Formula & Space group & Functional & Result \\
\hline
GeSi$_{4}$C$_{5}$ & I$\bar{4}$ & r²SCAN & cell volume V (20 atoms) 212.6 Å³; volume per atom 10.63 Å³ \\
TaNi$_{3}$ & P2$_{1}$/m & LAK & volume of the conventional unit cell 200.8 Å³; number of formula units Z 4 \\
Lu(OH)$_{2}$Br & P2$_{1}$/m & r2SCAN+D4 & cell volume (Z = 2) 146.6 Å³; volume per atom 12.22 Å³ \\
Zr4Co3Ge & Pm & r²SCAN & unit-cell volume (8 atoms) 137.1 Å³ \\
MoSi2-type Ti$_{2}$Pd & - & r2SCAN-L & cell volume V 96.43 Å³; number of formula units Z 2 \\
LaMnAg$_{2}$ & P4/mmm & PET-OMat-S (machine-learned potential) & conventional cell volume 87.23 Å³; number of formula units Z 1 \\
HfZr2Pd4As4 & Pm & GGA-PBEsol & volume of the unit cell 194.5 Å³; number of formula units Z 1 \\
titanium(IV) oxide & I$\bar{4}$2d & SevenNet-0 (machine-learned potential) & unit cell volume (12 atoms) 297.1 Å³ \\
Ru2RhPt & P3m1 & SevenNet-0 (machine-learned potential) & conventional cell volume (8 atoms) 116.3 Å³ \\
Ag2LiAsSe4 & I-4 & PET-OMAD-S (machine-learned potential) & unit-cell volume 390.1 Å³; number of atoms in the cell 16 \\
KCl$_{2}$F & P4/mmm & LAK & unit cell volume (4 atoms) 95.27 Å³ \\
LaFeSi2 & Pnma & r²SCAN & volume of the conventional unit cell 299.2 Å³; number of atoms in the cell 16 \\
Zr$_{2}$Ag & I4/mmm & vdW-DF2 & volume of the unit cell 137.6 Å³; number of formula units Z 2; volume per atom 22.93 Å³ \\
ZnCo$_{3}$Al$_{2}$ & P4/mmm & SCAN & volume of the unit cell 66.90 Å³; number of atoms in the cell 6 \\
K$_{2}$TaBiO$_{6}$ & Fm$\bar{3}$m & GGA-PBE & unit cell volume (Z = 4) 561.7 Å³; volume per atom 14.04 Å³ \\
Mg$_{4}$CdHgZn$_{2}$Se$_{8}$ & Pm & PET-MAD-S 1.6 (machine-learned potential) & unit cell volume 418.3 Å³; number of atoms in the cell 16 \\
HfPd$_{2}$O$_{6}$ & P$\bar{3}$1m & MACE-MPA-0 (machine-learned potential) & cell volume 104.1 Å³; number of atoms in the cell 9 \\
MnFePtNi$_{9}$ & Amm2 & GGA-PBEsol & cell volume V (24 atoms) 265.4 Å³ \\
PdNiGe$_{2}$ & Pmn2$_{1}$ & GGA-PBEsol & volume of the unit cell (Z = 2) 117.8 Å³ \\
LuSc$_{3}$O$_{6}$ & R$\bar{3}$ & r²SCAN & cell volume (hexagonal axes, Z = 3) 389.9 Å³; volume per atom 13.00 Å³ \\
Li$_{8}$Be$_{4}$SnGe$_{3}$ & P$\bar{4}$3m & TM & unit cell volume 198.8 Å³; number of atoms in the cell 16; volume per atom 12.42 Å³ \\
FeAu & P4/mmm & PET-OMat-S (machine-learned potential) & conventional cell volume 30.33 Å³; number of atoms in the cell 2 \\
Na2GeBrCl3 & Amm2 & r²SCAN & volume of the conventional unit cell (Z = 2) 363.4 Å³; volume per atom 25.95 Å³ \\
MgMnFeF$_{6}$ & P$\bar{4}$2$_{1}$m & r2SCAN+U & unit cell volume 217.4 Å³; number of formula units Z 2 \\
YSc$_{2}$In$_{2}$N$_{5}$ & C2/m & LDA & volume of the conventional unit cell (Z = 2) 240.4 Å³; volume per atom 12.02 Å³ \\
Y$_{5}$MgAl$_{3}$ & P6$_{3}$/mcm & r²SCAN & volume of the conventional unit cell 463.7 Å³; number of atoms in the cell 18 \\
TlGaPAs & I$\bar{4}$m2 & GGA-PBE & unit cell volume (Z = 8) 832.0 Å³; volume per atom 26.00 Å³ \\
WIr$_{3}$Si$_{4}$ & Pmc2$_{1}$ & r²SCAN & unit cell volume 1126 Å³; number of atoms in the cell 80 \\
HfTiSe$_{4}$ & Cmmm & MACE-MPA-0 (machine-learned potential) & unit cell volume 300.0 Å³; number of formula units Z 2 \\
La2AgIn3 & P3m1 & PET-OMAD-S (machine-learned potential) & cell volume V (6 atoms) 158.7 Å³ \\
cesium tetrafluoroarsenite & P2$_{1}$ & GGA-PBE & unit-cell volume (Z = 2) 274.0 Å³ \\
Ta$_{2}$FeSi$_{2}$ & C2/m & r²SCAN & volume of the conventional unit cell 280.4 Å³; number of atoms in the cell 20 \\